1. Co3Pt (Pm-3m): r2SCAN+SOC net moment 1.6 μB per atom
2. FeCa2O3Br (P4/nmm): optB86b-vdW (remark: not the ground state) net moment 0.6 μB per atom
3. Sc4TlKTe8 (C2/m): GGA-PBEsol net moment 0.0 μB per atom
4. Ir2Hf (I41/amd): r2SCAN+rVV10 net moment 0.0 μB per atom
5. FeNi12Al3 (P4/mmm): r²SCAN net moment 0.5 μB per atom
6. PdLi2H2 (I4/mmm): r²SCAN net moment 0.0 μB per atom
7. L12 Fe3Ge: r²SCAN net moment 2.0 μB per atom [measured: saturation moment per atom 1.65 μB (cubic L1_2 (ε1), 0 K)]
8. InHgSbTe (R3m): r2SCAN+rVV10 net moment 0.0 μB per atom